Calculated properties

trigonal RbKPtC₂ (P-3m1) by r²SCAN+rVV10 → total magnetic moment per atom 0.00 μ_B/atom
cubic NaBa₄B₃N₆ (Im-3m) by DFT-PBE → total magnetic moment per atom 0.00 μ_B/atom